Computed values

PBE+D3(BJ) gives Ga<sub>2</sub>AsN [P-4m2, No. 115] a cell volume of 67.86 Å³ and a number of atoms in the cell of 4.